Simulation summary

Formula & Symmetry & System & Functional & Remark & Result \\
\hline
KHgPuSe3 & Cmcm & - & r²SCAN+rVV10 & - & magnetisation 0.34 T \\
Ba2YF7 & C2/c & - & r²SCAN & - & formation energy -4.30 eV/atom \\
ScAlN2 & Pmc21 & +1.5% uniaxial strain along [010], other dimensions held & HSE06 & - & computed band gap 2.86 eV \\
Sn$_5$GaSr & P3m1, #156 & - & r²SCAN & - & volume 32.4 Å³/atom \\
L12 Tl$_3$Yb(1 1 1) surface & - & 8.2 Å thick film & HSE06 & 4f levels left out & computed band gap 0.00 eV \\
LuSeO$_3$F & P2$_1$/m, #11 & O self-interstitial, at the allowed chemical potentials that minimize its formation energy & r²SCAN with HSE06 band edges & - & formation energy with Fermi level in mid gap 1.33 eV \\
cubic TiN(100)/tetragonal SmSF(001) interface & - & - & r²SCAN+rVV10 & - & shortest distance across 2.76 Å; interface dipole -1.80 eV \\
InGa3P3Sb & P3m1 & - & PET-OMAD-S (machine-learned potential) & - & shear modulus (Hill average) 32.19 GPa; Young's modulus (Hill average) 82.94 GPa; elastic constant C11 109.9 GPa; elastic constant C12 50.12 GPa; elastic constant C13 30.98 GPa; elastic constant C33 144.3 GPa \\
L12 Ni$_3$Si(110)/cubic Mo$_3$Ge(100) interface, lattice match 3 & - & - & r²SCAN+rVV10 & - & work of separation 4.73 J/m²; shortest distance across 2.24 Å; contact potential 0.579 eV \\
A15 IrV$_3$ & - & strained +1.5% in shear between [110] and [001] & r²SCAN & doubtful & density of states within about 0.2 eV of the Fermi level 0.599 states/eV per atom \\
SnPb$_2$S$_2$Se(10$\bar{1}$0) surface & P$\bar{3}$m1, #164 & 10.9 Å thick film & HISS & - & surface ionization energy 5.17 eV \\
tetragonal Y$_2$Ge$_2$O$_7$(0 0 1) surface & - & top layer a half-occupied layer of Y$_2$Ge$_2$O$_2$, then O, from the bulk band edges & r²SCAN & - & surface electron affinity 1.79 eV \\
SnNb$_2$ZrH$_6$ & I4/mmm, #139 & - & r²SCAN & - & formation energy -0.27 eV/atom \\
Ti$_4$ScSe$_8$ & C2, #5 & - & r²SCAN & - & elastic constant (C11) 126 GPa; elastic constant (C12) 27.7 GPa; elastic constant (C13) 29.2 GPa; elastic constant (C22) 120 GPa; elastic constant (C23) 27.5 GPa; elastic constant (C33) 80.2 GPa \\
MnP$_2$O$_6$ & C2/c, #15 & - & r²SCAN+U & - & rms displacement at 298 K (Mn, a) 0.082 Å; rms displacement at 298 K (Mn, b) 0.090 Å; rms displacement at 298 K (Mn, c) 0.095 Å; rms displacement at 298 K (P, a) 0.075 Å; rms displacement at 298 K (P, b) 0.090 Å; rms displacement at 298 K (P, c) 0.070 Å \\
YLaTl$_2$Se$_4$ & P2/m, #10 & - & r²SCAN+rVV10 & - & electrons per atom (filled shells, Y 4d) 1.7; electrons per atom (filled shells, Se 4p) 4.6; band centre from the valence band top (filled shells, Se 4p) -2.39 eV \\